First-principles data

HSE06 predicts that olivine-type Mn2SiS4 (space group Pnma) has a calculated direct band gap of 2.52 eV.

HSE06 gives monoclinic EuCl2·2H2O (space group C2/c) a calculated direct band gap of 3.49 eV.